Calculations on CuMnInSe3 [Cm] with r2SCAN+rVV10 yield a magnetic moment of 0.00 μB/formula unit.
Calculations on Li4MnFe3(BO3)4 [P1] with r2SCAN yield a magnetic moment of 0.00 μB/formula unit.
With r2SCAN, we obtain for filled beta-Mn-type Mo3Ni2N a magnetic moment of 0.00 μB/formula unit.
Calculations on Li3PuO4 [I4/mmm] with PBEsol+U (remark: other calculations of this phase find no net moment) yield a magnetic moment of 3.00 μB/formula unit.
Calculations on RbFe3V2O10 [R3] with r2SCAN+U (remark: the magnetic order is undecided) yield a magnetic moment of 0.00 μB/formula unit.
Calculations on Sc2Ir12Ge7 [P-6] with r2SCAN yield a magnetic moment of 0.00 μB/formula unit.
Calculations on FeCo3 [Pmmm] with LDA (remark: another spin order may be lower) yield a magnetic moment of 7.37 μB/formula unit.
With r2SCAN+rVV10, we obtain for Li2GeSe2 [P21/m] a magnetic moment of 0.00 μB/formula unit.
With HSE06+D3(BJ), we obtain for VSnPtSe6 [Cm] (remark: another spin order may be lower) a magnetic moment of 1.48 μB/formula unit.
Calculations on CuAl2B2 [P4/mbm] with PBEsol yield a magnetic moment of 0.00 μB/formula unit.
Calculations on PrFeSi [P4/nmm] with r2SCAN (remark: 4f moments left out) yield a magnetic moment of 0.00 μB/formula unit.
Calculations on CoB2 [P2_1/m] with r2SCAN yield a magnetic moment of 0.00 μB/formula unit.